First-principles data

HfO2 (Pca21), Zr on Hf's site by HSE06 (remark: shallow levels aren't counted) → q_max (most positive stable charge) 0 e, lowest charge at which the defect is stable -1 e